Calculated properties

Formula & Space group & Theory & Result \\
\hline
Ba5 Br4 Sn1 & I4/m, No. 87 & r²SCAN & cell volume (Z = 2) 780.0 Å³; volume per atom 39.00 Å³ \\
Cu1 K1 Te2 & I$\bar{4}$m2, No. 119 & r2SCAN+rVV10 & unit cell volume 227.0 Å³; number of formula units Z 2 \\
alumina (Al$_{2}$O$_{3}$) & R3m, No. 160 & PET-MAD-S 1.6+D3(BJ) (machine-learned potential) & volume of the conventional unit cell (hexagonal axes) 134.7 Å³; number of formula units Z 3; volume per atom 8.981 Å³ \\
silver ditungstate (Ag$_{2}$W$_{2}$O$_{7}$) & Fd$\bar{3}$m, No. 227 & r2SCAN+U & volume of the unit cell 1099 Å³; number of atoms in the cell 88; volume per atom 12.49 Å³ \\
CaRu2O6 & P-31m & r²SCAN & unit cell volume (Z = 1) 113.9 Å³ \\
Cr2 Cu1 Ni1 O8 & C2/m, No. 12 & r2SCAN+U+rVV10 & cell volume 274.1 Å³; number of atoms in the cell 24 \\
Co3 F14 Rb3 & P$\bar{1}$, No. 2 & r2SCAN+U & unit cell volume (20 atoms) 305.0 Å³ \\
Fe$_{2}$NiGa inverse Heusler alloy & - & GGA-PBEsol & unit-cell volume (Z = 4) 182.0 Å³ \\